Within r2SCAN+rVV10, P42/mnm MgF2(101) on Fdd2 PtF4(100), fit 2 is found to have a work of separation (WoS) of 1.55 J m-2, a shortest film–substrate distance of 1.99 angstrom and an interface dipole of -3.22 eV.
Fm-3m Ca(111) on P-3m1 CaCd2P2(0001) was studied in r2SCAN+rVV10 (remark: this method failed a lab check: work of separation), where its work of separation (WoS) equals 1.60 J m-2.